DFT results

- MgZnSeS (P1, triclinic): HISS cell volume V 177.2 Å³, number of formula units Z 2, volume per atom 22.15 Å³
- PbSb2O6-type nickel antimonate: DFT-LDA unit cell volume (9 atoms) 99.49 Å³